First-principles data

At the constrained RPA (on PBEsol's bands without spin) level, Cd2 Cu1 O8 P2 [P-1] shows a ratio (cost of electron transfer between two ions)/(orbital broadening by hopping) of 15.62, a cRPA U/W ratio of the frontier d bands of 15.77 and a partially screened Coulomb interaction U of the frontier d bands (cRPA) of 3.4 eV.